DFT results

BiScS<sub>2</sub> (C2/c) | HSE06 hybrid DFT | calculated band gap: 0.0 eV
CrB<sub>4</sub>(001)/rhombohedral MoS<sub>2</sub>(0001) | r2SCAN+rVV10 (remark: this method failed a lab check: work of separation) | ideal work of separation: 0.81 J m-2
NbFe<sub>2</sub>B<sub>4</sub> (Immm) | r2SCAN meta-GGA | ΔE<sub>f</sub>: -0.5 eV/atom
AlNbO<sub>4</sub> (aluminum niobate) (F-43m), neutral Al-site vacancy (V<sub>Al</sub>), periodic cell with 24 atoms | HSE06 hybrid DFT | calculated width of the largest electronic gap close to E<sub>F</sub>: 5.158 eV | calculated E<sub>LUMO</sub> − E<sub>HOMO</sub>: 0.604 eV | total spin moment per cell: 3 μB | largest local spin magnetic moment μ<sub>spin</sub>: 0.650 μB